Calculated properties

Calculations on Mg2Mn2Ta2O9 (space group #165) with r²SCAN+U yield an enthalpy of formation of -2.90 eV atom⁻¹.

With HSE06 hybrid DFT, we obtain for CaHgO2 (space group #166) a calculated band gap of 3.84 eV.